crystal  space group  method  4s-projected electron count per Ga site in the occupied bands  E_F-referenced center of mass of the occupied Ga 4s partial DOS [eV]  4p-projected electron count per Ga site in the occupied bands  E_F-referenced center of mass of the occupied Ga 4p partial DOS [eV]
Sc4Co2RuGa  R-3m  r2SCAN meta-GGA  1.3  -6.55  2.8  -2.15